{"formula": "Ca2Zn5Ga3", "sg": "Ibam", "xc": "r²SCAN", "formation energy [eV/atom]": -0.4}